DFT results

- Ni2 O4 Zn1 (space group Cmcm): GGA-PBEsol (remark: not the ground state; doubtful) conventional cell volume 245.8 Å³, number of atoms in the cell 28
- La2 O1 Te2 (space group Ibam): GGA-PBEsol conventional cell volume 544.1 Å³, number of formula units Z 4
- Cu1 Mo1 O6 Te1 (space group P2₁2₁2): r2SCAN+U+rVV10 conventional cell volume 230.2 Å³, number of atoms in the cell 18, volume per atom 12.79 Å³
- Al5 Ga1 (space group P3̄m1): PET-MAD-S 1.6 (machine-learned potential) conventional cell volume 96.51 Å³, number of formula units Z 1, volume per atom 16.08 Å³
- Bi2 O9 Si3 (space group P6₃/m): HSE conventional cell volume (Z = 2) 393.4 Å³, volume per atom 14.05 Å³
- ordered Ta₀.₆Nb₀.₄Ru (space group P2/m): PET-OMat-S (machine-learned potential) conventional cell volume (10 atoms) 160.6 Å³
- Ba5 Bi2 O2 (space group C2/m): GGA-PBEsol conventional cell volume 601.6 Å³, number of atoms in the cell 18
- B5 In1 N2 Sb4 (space group P3m1): MACE-MPA-0 (machine-learned potential) conventional cell volume 199.8 Å³, number of atoms in the cell 12
- Ga2 La1 Zn2 (space group I4/mmm): r²SCAN conventional cell volume 194.8 Å³, number of formula units Z 2, volume per atom 19.48 Å³
- CsLuCdTe3 (space group Cmcm): r2SCAN+rVV10 conventional cell volume (Z = 4) 866.4 Å³, volume per atom 36.10 Å³
- Al2 Be1 C2 (space group P3̄m1): LDA conventional cell volume (5 atoms) 48.11 Å³
- Co6 Ni1 Pt1 (space group P4/mmm): vdW-DF-cx conventional cell volume 89.25 Å³, number of formula units Z 1
- Ge1 Mg1 P2 (space group Pna2₁): BLYP+D3 conventional cell volume (Z = 4) 361.8 Å³, volume per atom 22.61 Å³
- Ge1 N8 Si5 (space group P1̄): r²SCAN conventional cell volume 299.6 Å³, number of formula units Z 2
- Al5 In3 O12 (space group Ia3̄d): r²SCAN conventional cell volume 1658 Å³, number of formula units Z 8
- As1 Be4 Gd1 Hg15 Se19 (space group P1): r2SCAN+rVV10 conventional cell volume 1028 Å³, number of atoms in the cell 40, volume per atom 25.71 Å³
- C1 Hf1 Nb1 Se1 (space group P6̄m2): GGA-PBEsol conventional cell volume 118.7 Å³, number of formula units Z 2
- Ca2 Hf1 Pt4 Si3 (space group P4̄m2): r²SCAN conventional cell volume 184.1 Å³, number of atoms in the cell 10
- Ca6SeS4 (space group C2/m): HSE conventional cell volume 563.4 Å³, number of atoms in the cell 22
- Cu1 In1 Sn1 (space group F4̄3m): r²SCAN conventional cell volume (Z = 4) 256.2 Å³, volume per atom 21.35 Å³
- Dy1 Mn2 Si2 (space group I4/mmm): r²SCAN conventional cell volume 157.2 Å³, number of formula units Z 2, volume per atom 15.72 Å³
- Al6 As4 Ga1 In1 P4 (space group Imm2): MS-PBEl conventional cell volume 724.5 Å³, number of formula units Z 2
- Mg4 O1 Se3 (space group Pm3̄m): HSE conventional cell volume 143.8 Å³, number of formula units Z 1
- Al7 As3 Sb4 (space group Cm): GGA-PBEsol conventional cell volume (28 atoms) 736.0 Å³, volume per atom 26.29 Å³